WTaSi$_2$ [Amm2, no. 38]; GGA-PBEsol (remark: without LO-TO splitting); top optical phonon 469 cm-1